First-principles data

When Zr4RhPt [I422] is calculated with r²SCAN, the N_4d(EF) of Zr in states/(eV·Zr atom) is 1.41, the N_4d(EF) of Rh in states/(eV·Rh atom) is 0.44 and the N_5d(EF) of Pt in states/(eV·Pt atom) is 0.25.
When Ca2Cu3O4Br2 [I4/mmm] is calculated with r²SCAN, the valence-band hole effective mass within the ab plane is 0.85 m_e.
When Ni4RuPt3 [C2/m] is calculated with r²SCAN, the elastic tensor component C11 is 339 GPa, the elastic tensor component C12 is 180 GPa, the elastic tensor component C13 is 139 GPa, the elastic tensor component C22 is 328 GPa, the elastic tensor component C23 is 182 GPa and the elastic tensor component C33 is 365 GPa.
When Li3Nd2(BO3)3 [P21/c] is calculated with HSE (remark: 4f levels left out), the theoretical band gap is 6.47 eV.
When BaSrNi2O6 [P-6m2] is calculated with r²SCAN+U, the distance to the convex hull is 21 meV atom⁻¹ and the ρ_calc is 5.78 g/cm^3.
We ran PET-OMat-S (machine-learned potential) on CaTiNiAs2 [I-4m2] and found that its lowest zone-centre optic mode frequency (negative when imaginary) is 91.49 cm⁻¹.
When the Cd 3d core level of ordered Cd0.5Zn0.5Te [P-4m2] (reference: cadmium, in space group 194) is calculated with r²SCAN, the core-electron binding energy (CEBE) measured from the VB top is 404.70 eV, the XPS chemical shift is -0.50 eV, the initial-state contribution to the binding energy shift is -1.27 eV and the BE shift due to core-hole screening is 0.77 eV.
When CdSb2S4 [C2/m] is calculated with r²SCAN+rVV10, the enthalpy of formation is -0.43 eV per atom.
When ScNi4Si2 [P42/mnm] is calculated with r²SCAN, the enthalpy of formation is -0.66 eV per atom.
When the (110) surface of Cu2GaBSe4 [I-4] (ending in Se over CuGa, from the bulk band edges) is calculated with HSE, the surface electron affinity (EA) is 3.50 eV.
We ran GGA-PBEsol on Mg2C3 [C2/m] (+3% biaxial strain in the (100) plane) (remark: without LO-TO splitting) and found that its highest phonon wavenumber at q = 0 (without LO–TO splitting) is 1709 cm⁻¹.
When Sr3TiFe2O9 [P4/mmm] (+1.6% uniaxial deformation along [110]) is calculated with PBEsol+DMFT, the maximum PM-phase persistent d-shell moment is 3.747 Bohr magnetons and the largest equal-time local magnetic moment of any d shell is 3.909 Bohr magnetons.
When Ca6Pd3Au [P21/m] is calculated with r²SCAN, the resistivity–mean free path product along the worst axis is 41.8 ×10⁻¹⁶ Ω m².
When LaSe2 [P21/c] is calculated with r²SCAN+rVV10, the bulk modulus B is 68 GPa.
We ran r²SCAN on CuCrZrS4 [Cm] and found that its b-axis electron effective mass is 0.29 m_e, its electron effective mass at 22° from c* is 1.3 m_e and its effective mass of electrons at an angle of 9° to [10−1] is 12 m_e.
We ran r²SCAN with HSE06 band edges on crystalline Nb3YC4 on a-Al2O3, interfacial oxygen 2 nm⁻² (remark: a learned potential made the glass; doubtful) and found that its hole injection barrier is 4.576 eV.
When holes in TiP-type HfAs [P63/mmc] is calculated with HSE06 + SOC, the maximum power factor divided by relaxation time at 300 K is 0.14 ×10¹⁰ W/(m K² s).
We ran r²SCAN on TiCo2P2 [P-3m1] and found that its enthalpy of formation is -0.83 eV per atom.
We ran r²SCAN on Y5Pd4Si6 [Immm] and found that its CIELAB lightness L* is 74, its a* is 0.00, its b* is 0.00 and its chroma C* is 0.00.
We ran r²SCAN on U4FeGa12 [Im-3m] and found that its U RMS displacement per axis at 0 K is 0.028 angstrom, its Fe RMS displacement per axis at 0 K is 0.043 angstrom and its Ga RMS displacement per axis at 0 K is 0.043 angstrom.
We ran r²SCAN on Cu2HfTe3 [C2/m] and found that its centroid of the phonon DOS is 120 cm⁻¹, its Debye temperature from the mean lattice vibrational frequency is 230 K, its max. phononic bandgap width is 9 cm⁻¹, its phonon zero-point energy EZP is 22.3 meV atom⁻¹ and its isochoric specific heat capacity (298 K) is 0.211 J/(g K).
We ran r²SCAN on Mg3PoO6 [R-3] and found that its me* in the ab plane is 0.47 m_e and its electron effective mass along c is 0.59 m_e.
When BaAg2Ge2 [I4/mmm] is calculated with r²SCAN, the ωp is 5.2 eV, the RMS Fermi speed is 0.82 ×10⁶ m/s, the sum of the spin-up and spin-down DOS at the Fermi energy is 0.35 per eV per atom, the electron-phonon coupling parameter λep is 0.39, the transport electron-phonon coupling constant is 0.39 and the phonon energy ħω where cumulative λtr(ω) reaches λtr/2 is 12 meV.
We ran r²SCAN on Co5Cu [Amm2] and found that its intraband plasma frequency is 6.52 eV, its rms band velocity at the Fermi level is 5.20 ×10⁵ m/s, its ρλ is 8.54 ×10⁻¹⁶ Ω m², its minimum plasma energy ħω_p is 6.22 eV, its largest intraband plasma frequency is 7.00 eV and its figure of merit ρλ along the optimal transport axis is 6.95 ×10⁻¹⁶ Ω m².